At the DFT (r2SCAN) level, Y2MgNi4Sn3 (P-4m2) shows a formation energy of -0.46 eV/atom. According to DFT (r2SCAN), ordered CoIn0.2Ga0.8 (P4/mmm) has a volume of 12.4 Å³/atom. According to DFT (r2SCAN), Th2CmO6 (P-3m1) has an interband ε2 (3 eV) of 1.2 and an interband ε2 (5 eV) of 1.1. At the DFT (r2SCAN) level, Cl6LiRbSn (P312) ((0001) biaxial strain, ε = -1.6%) shows a lowest optical phonon at the zone centre (negative if imaginary) of 50.53 cm⁻¹.